Computed values

compound, space group, functional, shortest distance from Cu to its first shell of neighbours [Å], longest distance from Cu to its first shell of neighbours [Å]
Cu2GeS2Te2Zn, C2, HSE06, 2.317, 2.319